Computed values

According to PBE, Hf2SiGeO8 (Immm) has a unit cell volume of 262.0 Å³ and a number of formula units Z of 2.